{"compound": "CaIn₂", "space_group": "Imma, #74", "method": "DFT-r2SCAN", "volume of the unit cell [Å³]": 327.7, "number of atoms in the cell": 12}
{"compound": "YBi₃Mo₄N₁₂", "space_group": "C2, #5", "method": "DFT-r2SCAN", "volume of the unit cell [Å³]": 632.4, "number of formula units Z": 2}
{"compound": "Ta₄WTiC₆", "space_group": "P3m1, #156", "method": "PET-OMAD-S (machine-learned potential)", "volume of the unit cell (12 atoms) [Å³]": 127.9, "volume per atom [Å³]": 10.66}
{"compound": "SnH", "space_group": "P42/mmc", "method": "DFT-PBE", "volume of the unit cell [Å³]": 68.66, "number of formula units Z": 2, "volume per atom [Å³]": 17.16}